Computed values

## Ga2Cu4Hf3 in #189
r²SCAN results
conventional cell volume (Z = 1): 139.3 Å³